{"compound": "In2GaP3", "space_group": "I-4m2", "method": "DFT-r2SCAN", "ρ_calc [g/cm³]": 4.56, "signed distance to the hull of all other phases (positive above) [meV/atom]": 26, "atomization energy per atom [eV/atom]": 3.37}
{"compound": "CsRbSc2Se4", "space_group": "P-6m2", "method": "DFT-PBEsol", "volume per atom [Å³/atom]": 27.4}
{"compound": "tetragonal AgIn5Se8 (001)/cubic germanium (100)", "method": "r²SCAN+rVV10", "separation work [J/m^2]": 0.503, "shortest interatomic distance across the interface [Å]": 2.60, "interface dipole potential step ΔV [eV]": 0.180}
{"compound": "Pm-3m AuZn(100) on P21/m NbSe3(10-1)", "method": "r²SCAN+rVV10", "separation work [J/m^2]": 0.85, "shortest interatomic distance across the interface [Å]": 2.41, "work function difference (AuZn minus NbSe3) [eV]": -0.24}
{"compound": "Al4Cu7Zn", "space_group": "P-1", "method": "DFT-r2SCAN", "elastic modulus c24 [GPa]": 0.4, "elastic modulus c25 [GPa]": -2.7, "elastic modulus c26 [GPa]": -39.4, "elastic modulus c34 [GPa]": -0.9, "elastic modulus c35 [GPa]": 3.1, "elastic modulus c36 [GPa]": 42.2}
{"compound": "H4KNa3", "space_group": "I4/mmm", "method": "DFT-r2SCAN", "hole eff. mass (ab plane) [m0]": 1.9, "mh* along c [m0]": 11}
{"compound": "AgF10PXe2", "space_group": "I4/mcm", "method": "r²SCAN+rVV10", "u_rms,∥c(Ag, 298 K) [Å]": 0.111, "rms thermal displacement of Ag atoms normal to the c axis at 298 K [Å]": 0.168, "u_rms,∥c(P, 298 K) [Å]": 0.133, "rms thermal displacement of P atoms normal to the c axis at 298 K [Å]": 0.125, "u_rms,∥c(Xe, 298 K) [Å]": 0.143, "rms thermal displacement of Xe atoms normal to the c axis at 298 K [Å]": 0.132}
{"compound": "Ga4Ir3Ru", "space_group": "Pmmm", "method": "DFT-r2SCAN", "Vzz at the Ru nucleus [×10²¹ V/m²]": -4.77, "Ru quadrupolar asymmetry parameter ηQ": 0.21, "abs(CQ) for Ru [MHz]": 53.1, "highest nuclear quadrupole resonance frequency of ruthenium [MHz]": 15.8}
{"compound": "AgF (silver monofluoride)", "space_group": "P6_3/mmc", "system": "-2.4% biaxial strain parallel to (0001)", "method": "DFT (LDA)", "remark": "doubtful: it relaxed to a cell whose proportions differ from the given one's by over 8%", "DOS near EF (about ±0.2 eV) [states/eV per atom]": 0.242, "mean Fermi velocity ⟨vF⟩ [10⁵ m/s]": 1.492, "strain energy [meV/atom]": 5.768, "direction-averaged in-plane stress σip (positive for tension) [GPa]": -2.805}
{"compound": "Bi3O7Ta", "space_group": "C222_1", "method": "DFT-r2SCAN", "ρ_calc [g/cm³]": 9.33, "experimental value": "Bi3O7Ta (phase not stated): density 9.327 g/cm³ (from XRD lattice parameters)"}
{"compound": "Cu2InSn", "space_group": "Pmmn", "system": "(100) surface, 6.1 Å film", "method": "DFT-HSE06", "remark": "doubtful", "DOS near EF (about ±0.2 eV) [states/eV per atom]": 0.279}
{"compound": "Sc2Se3 (scandium(III) selenide)", "space_group": "C2/m", "method": "DFT-r2SCAN", "ε∞": 8.45, "ε0 − ε∞": 14.1, "n": 2.91, "Δn": 0.113, "sub-bandgap reflectance": 0.238, "electronic part of the polarisability (αel) [Å³ per formula unit]": 20.6}
{"compound": "Zn3GaAl3", "space_group": "P63/m", "method": "DFT-r2SCAN", "plasma energy ħω_p [eV]": 9.95, "root-mean-square Fermi velocity [×10⁵ m/s]": 13.1, "ρ0λ product [×10⁻¹⁶ Ω m²]": 6.88, "minimum plasma frequency [eV]": 9.48, "ωp,max [eV]": 10.81, "ρλ along the most favorable axis [×10⁻¹⁶ Ω m²]": 5.94}
{"compound": "KIrS2", "space_group": "P-3m1", "method": "DFT-PBEsol", "lowest zone-center optical phonon frequency (negative if imaginary) [cm⁻¹]": 98.26, "direction-averaged optical dielectric constant": 8.827, "mean long-wavelength refractive index": 2.971}
{"compound": "Bi3Mn2", "space_group": "R-3c", "method": "DFT-r2SCAN", "volume scaling exponent of the magnetic moment": 0.59, "K [GPa]": 48.4}
{"compound": "CdSiP2 (cadmium silicon phosphide)", "space_group": "I-42d", "method": "r²SCAN with spin–orbit coupling", "energy separation of the spin-split valence bands [meV]": 0.00, "coefficient α of the SOC-induced valence-band spin splitting [eV Å]": 0.05, "spin-splitting energy ΔE (CB) [meV]": 1, "spin-splitting parameter α of the conduction band [eV Å]": 0.10}
{"compound": "Li3NbO3", "space_group": "Pmn21", "method": "DFT-r2SCAN", "magnetization M [μB per atom]": 0.00}
{"compound": "wolframite-type MgMoO4", "space_group": "P2/c", "method": "r²SCAN+rVV10", "shortest Mo nearest-neighbor distance [Å]": 1.776}
{"compound": "Ba2GeS2Te2", "space_group": "P2_1/m", "system": "at 300 kelvin", "method": "r²SCAN+rVV10", "median phonon mean free path for heat conduction [nm]": 22, "median velocity of the phonons responsible for heat conduction [km/s]": 1.6, "median phonon scattering time for heat-carrying modes [ps]": 11}
{"compound": "Na3As (sodium arsenide)", "space_group": "Fm-3m", "method": "r²SCAN shifted to the HSE06 gap", "long-wavelength refractive index": 2.82, "ε∞": 7.95, "refractive index at a wavelength of 589 nm": 3.20, "direct optical absorption onset E_onset at 1 μm⁻¹ [eV]": 0.92, "theoretical E_onset − Eg [eV]": 0.05, "direct optical absorption onset E_onset at 10 μm⁻¹ [eV]": 2.37}
{"compound": "CaKP", "space_group": "P4/nmm", "method": "r²SCAN+rVV10", "minimum Ca–P interatomic distance [Å]": 2.87, "minimum K–P interatomic distance [Å]": 3.21}
{"compound": "CsPZn", "space_group": "P6_3/mmc", "method": "DFT-PBEsol", "lowest zone-center optical phonon frequency (negative if imaginary) [cm⁻¹]": 42.31}
{"compound": "CrFeO6Te", "space_group": "P4_2nm", "method": "r²SCAN+U", "OH adsorption free energy [eV]": 1.09, "η_OER [V]": 0.77, "ΔG_O* − ΔG_OH* [eV]": 1.09, "absolute deviation of ΔG_O − ΔG_OH from 1.6 eV [eV]": 0.51}
{"compound": "Na2Nb2MoS6", "space_group": "R32", "method": "DFT-r2SCAN", "heat of formation [eV/atom]": -1.34}
{"compound": "CaMg3Ni2", "space_group": "P6/mmm", "method": "DFT-r2SCAN", "imaginary dielectric function ε2 (interband only) at 0.5 eV": 61, "imaginary dielectric function ε2 (interband only) at 0.75 eV": 34, "imaginary dielectric function ε2 (interband only) at 1 eV": 19, "imaginary dielectric function ε2 (interband only) at 1.25 eV": 16, "imaginary dielectric function ε2 (interband only) at 1.5 eV": 15, "imaginary dielectric function ε2 (interband only) at 2 eV": 15}
{"compound": "IrLa4", "space_group": "I4_1/amd", "method": "DFT-r2SCAN", "total DOS at the Fermi energy calculated with SOC [per eV per atom]": 0.94, "E_coh with spin-orbit coupling [eV/atom]": 4.79}
{"compound": "Y3MnAl3Ga2", "space_group": "P-62m", "system": "on the lattice of Y3MnAl3Si2", "method": "MS2", "theoretical band gap [eV]": 0.00}
{"compound": "Pb5SnSe4Te2", "space_group": "Pm", "method": "DFT-PBEsol", "DOS near EF (about ±0.4 eV) [states/eV per atom]": 0.266}
{"compound": "Ba3Cu2F2O4", "space_group": "I4/mmm", "system": "at 300 kelvin", "method": "DFT-r2SCAN", "phonon thermal conductivity [W/(m·K)]": 3.6, "lattice contribution to thermal conductivity in the isotopically pure limit [W/(m·K)]": 3.6, "κ_lat (grain size 100 nm) [W/(m·K)]": 3.0, "lattice thermal diffusivity [mm²/s]": 1.5, "isochoric heat capacity Cv [MJ/(m³ K)]": 2.37, "specific-heat-weighted anharmonic phonon linewidth in percent of frequency": 3.2}
{"compound": "AgGaMg2Te4", "space_group": "I-42m", "method": "DFT-HSE06", "magnetization M [μB per atom]": 0.00}
{"compound": "Mn4TaTi3", "space_group": "Pmmm", "method": "DFT-r2SCAN", "remark": "metallic, and in good metals electrons carry most of the heat", "Pugh's ratio B/G": 1.85, "compressional wave velocity [km/s]": 5.36, "sound velocity vT (shear mode) [km/s]": 3.00, "mean sound speed [km/s]": 3.34, "Debye characteristic temperature [K]": 415, "minimum lattice thermal conductivity κ_min [W/(m·K)]": 1.1}
{"compound": "LaY3", "space_group": "Cmcm", "method": "DFT-r2SCAN", "elastic modulus c11 [GPa]": 68.7, "elastic modulus c12 [GPa]": 26.6, "elastic modulus c13 [GPa]": 12.0, "elastic modulus c22 [GPa]": 63.1, "elastic modulus c23 [GPa]": 16.3, "elastic modulus c33 [GPa]": 70.8}